Simulation summary

CrUO5(SO4) [P21/c] by HSE06 => calculated E$_{gap}$ 3.87 eV
orthorhombic lanthanum iron oxide, element: Fe by PBEsol+U+V (U and V by linear response) => maximum local magnetic moment (PBEsol+U+V) 3.88 μ_B
B2 MgAg [Pm-3m], at 10 GPa by PBEsol => density of states within about 0.2 eV of the Fermi energy 0.266 states/eV per atom, Fermi-surface average of v$_{F}$ 13.09 10⁵ m/s, orientationally averaged unscreened plasma frequency 8.811 eV, direction-averaged resistivity scaling figure of merit (ρ$_{0λ}$) 8.675 10⁻¹⁶ Ω m²
CsCo$_{2}$ClF$_{5}$ [No. 46] by r²SCAN => formation energy from the elements -2.26 eV per atom
SnGeBi$_{4}$Se$_{8}$ [No. 8], freestanding sheet, 1L by PBE+D3(BJ) => cleavage energy 0.44 J/m²
AlB [No. 194] by r2SCANh => volume per atom 10.6 Å³/atom
V$_{4}$W$_{3}$Ir$_{5}$ [No. 123] by r²SCAN => density 16.57 g cm⁻³, energy above the convex hull of competing phases 140 meV atom⁻¹, cohesive energy (E$_{coh}$) 6.83 eV per atom, D(E$_{F}$) 0.79 per eV per atom
β-potassium bismuth disulfide, with the lattice vectors of TlBiS$_{2}$ by LDA => average electron effective mass 0.23 m0
TaNbIr$_{6}$ [No. 225] by PBEsol => density of states within about 0.4 eV of the Fermi energy 0.408 states/eV per atom, G$_{Hill}$ 229.7 GPa, E$_{VRH}$ 566.5 GPa, maximum phonon frequency at Γ (simulation cell) 219.8 cm^-1, mixing enthalpy with respect to Pm$\bar{3}$m TaIr$_{3}$ and Pm$\bar{3}$m NbIr$_{3}$ 0.023 meV atom⁻¹, polycrystalline Poisson's ratio ν (Hill average) 0.233
Rb$_{2}$SrOs$_{2}$O$_{7}$ [No. 139] by r²SCAN => density 7.30 g cm⁻³, cohesive energy (E$_{coh}$) 5.02 eV per atom
KMgAs [No. 129] by PBE => calculated E$_{g}$^dir 1.328 eV
CsAgCu$_{2}$Te$_{2}$ [No. 2] by r2SCAN+rVV10 => modulus of rigidity (G) 15 GPa, Young's modulus 39 GPa
HfZrSiGeO$_{8}$ [No. 119] by HSE06 => calculated E$_{gap}$ 6.44 eV
Rb$_{5}$NaSe$_{3}$ [No. 38], gap: G0W0, wavelength: 589, thickness: 500 by an independent-particle absorption spectrum (r2SCAN+rVV10, shifted to G0W0's gap) => constringence 19.4
PaTiN$_{3}$ [No. 62] by r²SCAN => volume per atom 11.8 Å³/atom
W$_{2}$SBr$_{2}$ [No. 63] by r2SCAN+rVV10 => net magnetization 0.00 μB per atom
TiSn2S6 [C2/m], sheet, 2 layers by LDA => cleavage energy 0.24 J/m²
WMoS$_{2}$Te$_{2}$ [No. 187], +0.8% isotropic strain within the (0001) plane by rVV10 => elastic strain energy 1.404 meV atom⁻¹, ⟨σ$_{∥}$⟩ (tension positive) 1.349 GPa
Cs$_{3}$Ba$_{2}$As$_{2}$I [No. 129] by PBE => volume per atom 51.0 Å³/atom
Al$_{3}$PSbAs [No. 25], (1+1) SL by PBE0@PBE => calculated E$_{gap}$ 2.02 eV
MgCdS$_{2}$ [No. 156] by PBEsol => softest optical mode frequency at q = 0 (negative if unstable) 59.70 cm^-1, average lattice thermal conductivity at 300 K 12.21 W/(m K), basal-plane (⊥ c) lattice thermal conductivity at T = 300 K 13.44 W/(m K), lattice thermal conductivity κ$_{L}$ along c at 300 K 9.741 W/(m K), κ$_{l}$,avg (300 K, no isotope scattering) 12.61 W/(m K)
Hf$_{3}$P$_{2}$ [No. 164] by r²SCAN => calculated E$_{gap}$ 0.00 eV
SrEuTi$_{2}$O$_{5}$ [No. 123] by r²SCAN (remark: the magnetic order is undecided) => net magnetization 0.78 μB per atom
NiCu$_{4}$Zn$_{5}$ [No. 123] by PET-OMat-S (machine-learned potential) => softest optical mode frequency at q = 0 (negative if unstable) 55.31 cm^-1